DFT results

Ta(110) [Im-3m]/CuGaO2(01-12) [R-3m] interface by r²SCAN+rVV10 (remark: this method failed a lab check: work of separation) => work of separation 2.60 J/m²
Cd(0001) [P63/mmc]/Mo2C(010) [Pbcn] interface by r²SCAN+rVV10 => work of separation 2.39 J/m², shortest distance across 2.37 Å, contact potential -0.529 eV
SnSe2(0001) [P-3m1]/CaZn2P2(0001) [P-3m1] interface by r²SCAN+rVV10 => work of separation 0.666 J/m², shortest distance across 2.57 Å, interface dipole 0.725 eV
In(101) [I4/mmm]/Mg3Sb2(0001) [P-3m1] interface by r²SCAN+rVV10 (remark: this method failed a lab check: work of separation) => work of separation 0.826 J/m²
NiAl(110) on Nb-ended Nb2AlC(0001) (211 MAX structure) by r²SCAN+rVV10 => work of separation 4.37 J/m², work of adhesion (at most twice the metal's surface energy) 4.00 J/m², contact angle 0 degrees, spacing 2.22 Å
YSb(100) [Fm-3m]/GdSb(100) [Fm-3m] interface by r²SCAN+rVV10 => work of separation 1.50 J/m², shortest distance across 3.10 Å, contact potential -0.0169 eV
film of Al(001) on Mo2N(001) (anti-anatase type) by r²SCAN+rVV10 (remark: this method failed its lab check) => work of separation 2.75 J/m², work of adhesion (at most twice the metal's surface energy) 2.39 J/m², contact angle 0 degrees
PtAs2(100) [Pa-3]/CuBSe2(110) [I-42d] interface by r²SCAN+rVV10 => work of separation 0.78 J/m², shortest distance across 2.08 Å, interface dipole 0.48 eV
Pm-3m PrMg(110) on Fm-3m CrN(100) by r²SCAN+rVV10 (remark: this method failed a lab check: work of separation) => work of separation 2.08 J/m²
SrMg2Sb2(0001) [P-3m1]/Lu2SiO5(11-1) [C2/c] interface by r²SCAN+rVV10 => work of separation 1.26 J/m², shortest distance across 1.98 Å, interface dipole 1.13 eV
FeNi3(111) [Pm-3m]/Ti2AlN(0001) [P63/mmc] interface by r²SCAN+rVV10 => work of separation 5.11 J/m², shortest distance across 2.36 Å, contact potential 0.12 eV
R-3m RbSmO2(0001) on R-3m GeSb2Te4(0001) by r²SCAN+rVV10 => work of separation 0.29 J/m², shortest distance across 3.72 Å, interface dipole -2.38 eV
P63/mmc LaSeF(10-12) on F-43m SiC(110) by r²SCAN+rVV10 => work of separation 1.52 J/m², shortest distance across 1.67 Å, interface dipole -1.90 eV
P42/mnm IrO2(110) on Fm-3m Cs2ZrCl6(100) by r²SCAN+rVV10 (remark: this method failed a lab check: work of separation) => work of separation 0.54 J/m²
YSi2(001) [I41/amd]/YPtSb(110) [F-43m] interface by r²SCAN+rVV10 (remark: this method failed a lab check: work of separation) => work of separation 1.87 J/m²
LaB6(111) [Pm-3m]/Zr3Al3C5(0001) [P63/mmc] interface by r²SCAN+rVV10 => work of separation 2.23 J/m², shortest distance across 2.27 Å, contact potential 1.14 eV